Simulation summary

orthorhombic erbium monosilicide (space group Cmcm) was studied in vdW-DF3-opt2, where its volume of the conventional unit cell equals 164.8 Å³ and its number of formula units Z equals 4. Within DFT-r2SCAN, orthorhombic Mg₂TiSiN₄ (space group Pmn2₁) is found to have a unit cell volume (Z = 2) of 183.3 Å³.